Within PBEsol, Pb3CdS2Se2 (R3m) ([11-20], [1-100] shear strain component = +2.4%) is found to have a lowest optical phonon at the zone centre (negative if imaginary) of 39.44 cm⁻¹. Within r2SCAN+U and HSE06, ordered Sr0.25Ca0.75VO3 (Pm) is found to have a highest polar longitudinal frequency of 834 cm-1. Within LDA, the (110) facet of Ag2Cu7 (I4/mmm) (t_film = 7.7 Å) is found to have a work function of 4.92 eV. Ti4Ru (R-3m) was studied in PBEsol, where its elastic constant C33 equals 270.8 GPa, its elastic constant C44 equals 68.79 GPa, its Poisson's ratio (Hill average) equals 0.302, its longitudinal speed of sound in a polycrystal equals 6.213 km/s, its transverse speed of sound in a polycrystal equals 3.310 km/s and its elastic Debye temperature equals 441.9 K. Sc2Hf2BiSb (I4mm) was studied in r²SCAN, where its elastic constant (C11) equals 123 GPa, its elastic constant (C12) equals 74.3 GPa, its elastic constant (C13) equals 61.9 GPa, its elastic constant (C33) equals 165 GPa, its elastic constant (C44) equals 40.9 GPa and its elastic constant (C66) equals 66.3 GPa. Within r2SCAN+rVV10 and r2SCAN, WSe2 (tungsten diselenide) (P-6m2) is found to have an electron Frohlich coupling of 0.014, an electron polaron binding of 0.44 meV, an electron polaron mass of 0.53 m_e, a hole Frohlich coupling of 0.018, a hole polaron binding of 0.59 meV and a hole polaron mass of 0.93 m_e. Within r2SCAN+rVV10, Ga2Al2SnSb2Se (Fmm2) is found to have a bulk modulus of 53 GPa. La2Sc2O5 (Imma) was studied in r²SCAN, where its density equals 5.68 g/cm³, its energy above competing phases equals 88 meV/atom, its cohesive energy equals 6.81 eV/atom and its states at Fermi level equals 0.04 per eV per atom.